DFT results

Q: What does r2SCAN give for Hf3Ni2Pd2As4 (Pm)?
A: The elastic constant (C46) is 2.8 GPa.

Q: What does r2SCAN give for PbSn3Rh2 (Fmm2, #42) (at a pressure of 6 GPa)?
A: The longest distance from Sn to its first shell of neighbours is 3.557 Å and the change in volume is -4.588 %.